β-aluminum titanate (Al2TiO5) / r2SCAN / entropy of lattice vibrations at 50 K: 1.6 J/(mol K) / entropy of lattice vibrations at 100 K: 14.4 J/(mol K) / entropy of lattice vibrations at 200 K: 58.4 J/(mol K) / entropy of lattice vibrations at 298 K: 104.0 J/(mol K) / entropy of lattice vibrations at 600 K: 215.2 J/(mol K) / entropy of lattice vibrations at 1000 K: 310.4 J/(mol K) [observed: standard entropy = 109.62 J/(mol K) (298 K)]
orthorhombic CsCoCl3·2H2O (space group Pcca) / r2SCAN+U / entropy of lattice vibrations at 50 K: 41 J/(mol K) / entropy of lattice vibrations at 100 K: 102 J/(mol K) / entropy of lattice vibrations at 200 K: 200 J/(mol K) / entropy of lattice vibrations at 298 K: 271 J/(mol K) / entropy of lattice vibrations at 600 K: 415 J/(mol K) / entropy of lattice vibrations at 1000 K: 530 J/(mol K)
Sc3Se2S2 (space group C2/m) / r2SCAN / entropy of lattice vibrations at 50 K: 13.3 J/(mol K) / entropy of lattice vibrations at 100 K: 56.0 J/(mol K) / entropy of lattice vibrations at 200 K: 141.4 J/(mol K) / entropy of lattice vibrations at 298 K: 202.3 J/(mol K) / entropy of lattice vibrations at 600 K: 319.2 J/(mol K) / entropy of lattice vibrations at 1000 K: 407.4 J/(mol K)
TlAlS2 (space group C2/c) / r2SCAN+rVV10 / entropy of lattice vibrations at 50 K: 32.4 J/(mol K) / entropy of lattice vibrations at 100 K: 64.4 J/(mol K) / entropy of lattice vibrations at 200 K: 111.6 J/(mol K) / entropy of lattice vibrations at 298 K: 145.2 J/(mol K) / entropy of lattice vibrations at 600 K: 210.4 J/(mol K) / entropy of lattice vibrations at 1000 K: 260.4 J/(mol K)
orthorhombic GaFeCa2O5 (space group Pnma) / r2SCAN+U / entropy of lattice vibrations at 50 K: 9.0 J/(mol K) / entropy of lattice vibrations at 100 K: 40.5 J/(mol K) / entropy of lattice vibrations at 200 K: 116.1 J/(mol K) / entropy of lattice vibrations at 298 K: 180.9 J/(mol K) / entropy of lattice vibrations at 600 K: 317.7 J/(mol K) / entropy of lattice vibrations at 1000 K: 428.4 J/(mol K)
A-site-ordered perovskite Fe4Cu3LaO12 / r2SCAN+U / entropy of lattice vibrations at 50 K: 12 J/(mol K) / entropy of lattice vibrations at 100 K: 66 J/(mol K) / entropy of lattice vibrations at 200 K: 214 J/(mol K) / entropy of lattice vibrations at 298 K: 350 J/(mol K) / entropy of lattice vibrations at 600 K: 652 J/(mol K) / entropy of lattice vibrations at 1000 K: 894 J/(mol K)
rhombohedral thallium chlorate (TlClO3) (space group R3m) / r2SCAN / entropy of lattice vibrations at 50 K: 37.0 J/(mol K) / entropy of lattice vibrations at 100 K: 77.0 J/(mol K) / entropy of lattice vibrations at 200 K: 128.0 J/(mol K) / entropy of lattice vibrations at 298 K: 163.0 J/(mol K) / entropy of lattice vibrations at 600 K: 236.5 J/(mol K) / entropy of lattice vibrations at 1000 K: 296.0 J/(mol K) [observed: TlClO3 (phase not stated): standard entropy = 169 J/(mol K) (298 K)]
orthorhombic GaAu (space group Pnma) / r2SCAN / entropy of lattice vibrations at 50 K: 16.8 J/(mol K) / entropy of lattice vibrations at 100 K: 39.6 J/(mol K) / entropy of lattice vibrations at 200 K: 70.0 J/(mol K) / entropy of lattice vibrations at 298 K: 89.2 J/(mol K) / entropy of lattice vibrations at 600 K: 123.4 J/(mol K) / entropy of lattice vibrations at 1000 K: 148.8 J/(mol K)
orthorhombic CuBiO3 (space group Pnma) / r2SCAN / entropy of lattice vibrations at 50 K: 12.0 J/(mol K) / entropy of lattice vibrations at 100 K: 35.5 J/(mol K) / entropy of lattice vibrations at 200 K: 78.5 J/(mol K) / entropy of lattice vibrations at 298 K: 114.0 J/(mol K) / entropy of lattice vibrations at 600 K: 189.5 J/(mol K) / entropy of lattice vibrations at 1000 K: 250.0 J/(mol K)
tetragonal RuMg2Er2 (space group I4/mmm) / r2SCAN / entropy of lattice vibrations at 50 K: 22.5 J/(mol K) / entropy of lattice vibrations at 100 K: 69.0 J/(mol K) / entropy of lattice vibrations at 200 K: 140.5 J/(mol K) / entropy of lattice vibrations at 298 K: 187.5 J/(mol K) / entropy of lattice vibrations at 600 K: 272.5 J/(mol K) / entropy of lattice vibrations at 1000 K: 336.0 J/(mol K)
Ag2CdGeS4 (space group Pna21) / r2SCAN / entropy of lattice vibrations at 50 K: 59.2 J/(mol K) / entropy of lattice vibrations at 100 K: 124.8 J/(mol K) / entropy of lattice vibrations at 200 K: 225.6 J/(mol K) / entropy of lattice vibrations at 298 K: 296.0 J/(mol K) / entropy of lattice vibrations at 600 K: 428.8 J/(mol K) / entropy of lattice vibrations at 1000 K: 529.6 J/(mol K)
AsOF3 (space group P1) / r2SCAN+rVV10 / entropy of lattice vibrations at 50 K: 13.5 J/(mol K) / entropy of lattice vibrations at 100 K: 35.0 J/(mol K) / entropy of lattice vibrations at 200 K: 75.0 J/(mol K) / entropy of lattice vibrations at 298 K: 108.5 J/(mol K) / entropy of lattice vibrations at 600 K: 181.0 J/(mol K) / entropy of lattice vibrations at 1000 K: 241.0 J/(mol K)
BCl3 (space group P63/m) / r2SCAN+rVV10 / entropy of lattice vibrations at 50 K: 29.6 J/(mol K) / entropy of lattice vibrations at 100 K: 61.6 J/(mol K) / entropy of lattice vibrations at 200 K: 104.0 J/(mol K) / entropy of lattice vibrations at 298 K: 133.6 J/(mol K) / entropy of lattice vibrations at 600 K: 194.0 J/(mol K) / entropy of lattice vibrations at 1000 K: 242.4 J/(mol K)
Cu3Au-type SnNi3 / r2SCAN / entropy of lattice vibrations at 50 K: 8.0 J/(mol K) / entropy of lattice vibrations at 100 K: 35.6 J/(mol K) / entropy of lattice vibrations at 200 K: 87.6 J/(mol K) / entropy of lattice vibrations at 298 K: 124.0 J/(mol K) / entropy of lattice vibrations at 600 K: 191.2 J/(mol K) / entropy of lattice vibrations at 1000 K: 241.6 J/(mol K) [observed: SnNi3 (β'): standard entropy = 131.4 J/(mol K) (298 K)]
hexagonal potassium nickel trichloride (KNiCl3) (space group P6_3cm) / r2SCAN+U / entropy of lattice vibrations at 50 K: 27.5 J/(mol K) / entropy of lattice vibrations at 100 K: 72.5 J/(mol K) / entropy of lattice vibrations at 200 K: 142.0 J/(mol K) / entropy of lattice vibrations at 298 K: 188.0 J/(mol K) / entropy of lattice vibrations at 600 K: 272.5 J/(mol K) / entropy of lattice vibrations at 1000 K: 336.0 J/(mol K)
monoclinic CsYSeO3Cl2 (space group P2_1/c) / r2SCAN+rVV10 / entropy of lattice vibrations at 50 K: 45.6 J/(mol K) / entropy of lattice vibrations at 100 K: 105.6 J/(mol K) / entropy of lattice vibrations at 200 K: 196.0 J/(mol K) / entropy of lattice vibrations at 298 K: 259.2 J/(mol K) / entropy of lattice vibrations at 600 K: 385.6 J/(mol K) / entropy of lattice vibrations at 1000 K: 484.0 J/(mol K)
rhombohedral RuLiF6 (space group R-3) / r2SCAN / entropy of lattice vibrations at 50 K: 16.8 J/(mol K) / entropy of lattice vibrations at 100 K: 53.6 J/(mol K) / entropy of lattice vibrations at 200 K: 125.6 J/(mol K) / entropy of lattice vibrations at 298 K: 184.8 J/(mol K) / entropy of lattice vibrations at 600 K: 307.2 J/(mol K) / entropy of lattice vibrations at 1000 K: 404.8 J/(mol K)
tetragonal Bi2YO4Br (space group P4/mmm) / r2SCAN / entropy of lattice vibrations at 50 K: 26.4 J/(mol K) / entropy of lattice vibrations at 100 K: 76.0 J/(mol K) / entropy of lattice vibrations at 200 K: 159.2 J/(mol K) / entropy of lattice vibrations at 298 K: 223.2 J/(mol K) / entropy of lattice vibrations at 600 K: 350.4 J/(mol K) / entropy of lattice vibrations at 1000 K: 449.6 J/(mol K)
monoclinic MgCu2SiSe2S2 (space group C2) / r2SCAN / entropy of lattice vibrations at 50 K: 29.6 J/(mol K) / entropy of lattice vibrations at 100 K: 84.0 J/(mol K) / entropy of lattice vibrations at 200 K: 177.6 J/(mol K) / entropy of lattice vibrations at 298 K: 245.6 J/(mol K) / entropy of lattice vibrations at 600 K: 376.8 J/(mol K) / entropy of lattice vibrations at 1000 K: 477.6 J/(mol K)
L12 Ir3V / r2SCAN / entropy of lattice vibrations at 50 K: 9.6 J/(mol K) / entropy of lattice vibrations at 100 K: 41.2 J/(mol K) / entropy of lattice vibrations at 200 K: 95.6 J/(mol K) / entropy of lattice vibrations at 298 K: 132.4 J/(mol K) / entropy of lattice vibrations at 600 K: 200.4 J/(mol K) / entropy of lattice vibrations at 1000 K: 250.8 J/(mol K)
ScSb3S6 (space group P21/m) / r2SCAN+rVV10 / entropy of lattice vibrations at 50 K: 45 J/(mol K) / entropy of lattice vibrations at 100 K: 118 J/(mol K) / entropy of lattice vibrations at 200 K: 243 J/(mol K) / entropy of lattice vibrations at 298 K: 332 J/(mol K) / entropy of lattice vibrations at 600 K: 499 J/(mol K) / entropy of lattice vibrations at 1000 K: 625 J/(mol K)
cubic Zr6CoCl15 (space group Im-3m) / r2SCAN / entropy of lattice vibrations at 50 K: 77 J/(mol K) / entropy of lattice vibrations at 100 K: 238 J/(mol K) / entropy of lattice vibrations at 200 K: 515 J/(mol K) / entropy of lattice vibrations at 298 K: 711 J/(mol K) / entropy of lattice vibrations at 600 K: 1078 J/(mol K) / entropy of lattice vibrations at 1000 K: 1355 J/(mol K)
hexagonal cuprous ferrite (CuFeO2) / r2SCAN+U / entropy of lattice vibrations at 50 K: 7.6 J/(mol K) / entropy of lattice vibrations at 100 K: 25.2 J/(mol K) / entropy of lattice vibrations at 200 K: 59.2 J/(mol K) / entropy of lattice vibrations at 298 K: 88.0 J/(mol K) / entropy of lattice vibrations at 600 K: 148.8 J/(mol K) / entropy of lattice vibrations at 1000 K: 197.6 J/(mol K) [observed: CuFeO2 (R-3m): standard entropy = 88.6 J/(mol K)]
monoclinic Sr6Te3SeS2 (space group C2/m) / r2SCAN+rVV10 / entropy of lattice vibrations at 50 K: 67 J/(mol K) / entropy of lattice vibrations at 100 K: 194 J/(mol K) / entropy of lattice vibrations at 200 K: 374 J/(mol K) / entropy of lattice vibrations at 298 K: 488 J/(mol K) / entropy of lattice vibrations at 600 K: 695 J/(mol K) / entropy of lattice vibrations at 1000 K: 846 J/(mol K)